Calculated properties

compound, symmetry, case, functional, remark, magnetic moment per atom [μ_B/atom]
LiSr2AlGe2, Ibam, -, r²SCAN+rVV10, -, 0.00
LaTc2Si2, Imma, -, r2SCAN, -, 0.00
TiCoNiGa, F-43m, -, AM05, -, 0.00
YCl2, P63/mmc, -, r²SCAN+D4, -, 0.00
CsCl-type CoSi, -, "under biaxial strain of -4.5% in the (001) plane, other dimensions fixed", PBEsol, -, 0.19
OsW2Te4, C2/m, -, r²SCAN+rVV10, the magnetic order is undecided, 0.00
Ba8ZnIn2, C2/m, -, r2SCAN, -, 0.00
Fe3Ni, Pm-3n, -, r2SCAN, -, 2.29